Computed values

Crystal & Symmetry & Method & Total spin moment per formula unit [μB] \\
\hline
orthorhombic Ti$_2$PdPt & Cmmm, no. 65 & r2SCAN meta-GGA & 0.00 \\